DFT results

ZnMnFe4O8 (F-43m); r2SCAN+U; mean force-constant self-term for Zn 152 N/m; mean force-constant self-term for Mn 185 N/m; mean force-constant self-term for Fe 242 N/m; mean force-constant self-term for O 194 N/m
PdAl2 (Fm-3m); DFT (LDA); heat of formation -0.7 eV/atom
CuTiSn2S5(010) surface (Cmc2_1), Sn termination above S, S, TiS and Sn; r2SCAN+rVV10; surface energy σ 0.6 J/m2
ordered ScSe0.8S0.2(01-18) surface (R-3m); DFT-r2SCAN; surface energy σ 0.8 J/m2